DFT results

At the PBEsol level, a neutral Te vacancy in Na2TiTeO6 (R3) (40-atom cell) shows a theoretical widest gap near the Fermi level of 1.942 eV and a theoretical gap between filled and empty levels of 0.000 eV.
At the PBEsol level, Sr2AlTaO6 (R-3) shows a lowest optical phonon at the zone centre (negative if imaginary) of -41.08 cm⁻¹, a mean electronic relative permittivity of 4.386, a long-wavelength refractive index (mean over directions) of 2.094 and a birefringence (extraordinary less ordinary index) of -0.001.
According to r2SCAN, EuBi2O4Cl (P4/mmm) (at 600 K) has a cubic forces at classical thermal displacements percent of harmonic of 21, a four phonon percent of heat carrying phonons scattering of 15 and a tunnelling percent of conductivity of 9.
According to WC, TaCr2 (Fd-3m) has a density of states within about 0.4 eV of the Fermi level of 1.050 states/eV per atom.
At the r2SCAN+rVV10 level, monolayer SnS2 on W(100) (remark: the sheet didn't stay whole) shows a unrelaxed work of separation of 8.342 J/m², a spacing of 1.387 Å, a work function of the contact of 4.191 eV and a change of vacuum level on adding the sheet of 1.641 eV.
According to r2SCAN, Ga3AlP4 (P-43m) has a rms displacement along one axis at 0 K (Ga) of 0.042 Å, a rms displacement along one axis at 0 K (Al) of 0.050 Å and a rms displacement along one axis at 0 K (P) of 0.047 Å.
At the r2SCAN level, CaMg2Zn10 (Fmmm) shows a mean Bader charge (Ca) of 1.35 e, a mean Bader charge (Mg) of 1.48 e and a mean Bader charge (Zn) of -0.43 e.
At the HSE06 level, LiTaCoAl (F-43m) (remark: doubtful: it includes the strain energy of another functional's geometry) shows a formation energy of -0.22 eV/atom.
At the r2SCAN level, GaAl3N4 (Pmn21) shows a largest Pockels coefficient of 1.78 pm/V, a largest n3r of 17.5 pm/V and a largest n3r over the permittivity along the field of 1.86 pm/V.
According to r2SCAN, the CoNb4S8(10-11) surface (P63/mmc) (terminated by 2 S, with 4 Nb beneath) has a work function of 4.39 eV.
At the r2SCAN level, SnSiSe3 (R-3) (remark: doubtful: it relaxed to a cell whose proportions differ from the given one's by over 8%) shows a formation energy of -0.28 eV/atom.
According to r2SCAN+rVV10, SrFeP (P4/nmm) has a largest spin moment within a sphere of 2.36 μB.
According to r2SCAN, AgSnGeS4 (Imma) has a states at the Fermi level of 0.40 per eV per atom.
At the r2SCAN level, Pt2CuAu6 (C2/m) shows a mean Bader basin volume (Pt) of 16.8 Å³, a mean Bader basin volume (Cu) of 11.4 Å³ and a mean Bader basin volume (Au) of 17.1 Å³.
According to HSE06, PdMn8 (I4/mmm) has a volume of 10.8 Å³/atom.
At the r2SCAN level, NaCuHfSe2S (Cmcm) shows a field gradient Vzz (Na) of 0.127 ×10²¹ V/m², a field gradient's asymmetry (Na) of 0.47, a quadrupole coupling size (Na) of 0.320 MHz, a highest NQR line (Na) of 0.166 MHz, a field gradient Vzz (Cu) of 1.67 ×10²¹ V/m² and a field gradient's asymmetry (Cu) of 0.31.
At the r2SCAN level, Sr2PdZn4Ga3 (P-4m2) shows a quadrupole coupling size (Pd) of 114 MHz and a highest NQR line (Pd) of 34.3 MHz.
According to r2SCAN, RbC3O3 (C2/m) has a mean phonon frequency (Rb) of 74 cm-1, a mean phonon frequency (C) of 903 cm-1 and a mean phonon frequency (O) of 470 cm-1.
At the r2SCAN level, Ti4MnCr (Cmme) (2 + 2 superlattice) shows a density of 5.455 g/cm³, a mean distance to the nearest neighbour of 2.548 Å, a lattice constant a of 4.352 Å, a lattice constant b of 9.597 Å, a lattice constant c of 8.699 Å and a mean distance from Cr to its 8 nearest neighbours of 2.668 Å.
At the PBEsol level, Pd2AuCu3 (P4/mmm) shows a lowest optical phonon at the zone centre (negative if imaginary) of 91.98 cm⁻¹.
At the r2SCAN level, a neutral vacancy on the Sc sublattice in Sc2PdCu (Fm-3m) (32-atom cell) shows a density of states within about 0.4 eV of the Fermi level of 0.666 states/eV per atom.
At the PBEsol level, Fe2GaSi (P4/mmm) shows an elastic constant C33 of 340.5 GPa, an elastic constant C44 of 145.5 GPa, a largest spin moment on one atom of 0.089 μB, a Poisson's ratio (Hill average) of 0.276, a longitudinal speed of sound in a polycrystal of 7.016 km/s and a transverse speed of sound in a polycrystal of 3.900 km/s.
At the r2SCAN with HSE06 band edges level, N replacing O in GaAl7O12 (R-3) (site 18f at 0.0 0.16 0.25) shows a zero phonon line (electron capture at charge 0) of 4.40 eV, a relaxation energy (electron capture at charge 0) of 1.34 eV, a mean phonon energy (electron capture at charge 0) of 77 meV, a lower bound on the Huang Rhys factor (electron capture at charge 0) of 17.3 and an emission peak if radiative (electron capture at charge 0) of 3.06 eV.
At the MACE-MPA-0 (machine-learned potential) level, SnPb2SSe2 (P-3m1) shows a bulk modulus of 46 GPa.
At the r2SCAN + SOC level, conduction electrons in BaSrAuSb (F-43m) (remark: The undoped crystal's own electrons and holes change the coefficient by 10 μV/K or more up to 10¹⁹ per cm³ at 900 K, and the second set's often at heavier doping and lower temperature too. Those values hang on the gap, and on giving electrons and holes the same relaxation time. r2SCAN usually makes a gap too narrow. HSE06 gives these bands a gap of 0.85 eV) shows a Seebeck coefficient at 900 K (doping 1e+18 per cm³) of -237 μV/K, a Seebeck coefficient at 900 K (doping 1e+19 per cm³) of -462 μV/K, a Seebeck coefficient at 900 K (doping 1e+20 per cm³) of -292 μV/K and a Seebeck coefficient at 900 K (doping 1e+21 per cm³) of -130 μV/K.
According to r2SCAN, a neutral vacancy on the N sublattice in GaAlN2 (Pmc21) (site 2a at 0 0.17 0.39, N-rich) has a unrelaxed formation energy of 5.44 eV and a change of net moment of 1 μB.
According to GW (G0W0 from r2SCAN), distorted-rutile NbO2 (I41/a) has a theoretical least direct gap of 1.39 eV, a quasiparticle weight at valence top of 0.69, a quasiparticle weight at conduction bottom of 0.72, a theoretical band gap with spin-orbit coupling of 1.26 eV and a theoretical least direct gap with spin-orbit coupling of 1.39 eV. When it is measured, the band gap is 0.88 eV.
At the r2SCAN level, Dy2ZrS5 (Pnma) shows an electron density of states mass of 0.86 m_e, an effective density of conduction states at 300 K of 2e+19 per cm³, a distance to the next conduction band of 0.30 eV, a hole mass of 0.70 m_e, a hole density of states mass of 0.67 m_e and an effective density of valence states at 300 K of 1.4e+19 per cm³.
According to r2SCAN+rVV10, C8H5MnO3 (P21/c) has an electron mass (along b) of 4.0 m_e, an electron mass (along c) of 19 m_e and an electron mass (normal to the bc plane) of 48 m_e.
At the r2SCAN+rVV10 level, cubic YMg (110) on tetragonal MgAs4 (103) shows a shortest distance across of 2.53 Å and an interface dipole of -0.78 eV.
According to r2SCAN, Zr2Co2Sn (P4/mbm) has a nearest neighbours (Co–Co) of 2.39 Å, a nearest neighbours (Zr–Co) of 2.70 Å and a nearest neighbours (Co–Sn) of 2.86 Å.
According to r2SCAN, Al2Sn2Se3S (Fmm2) has a lowest optical phonon at the zone centre (negative if imaginary) of 42.31 cm⁻¹.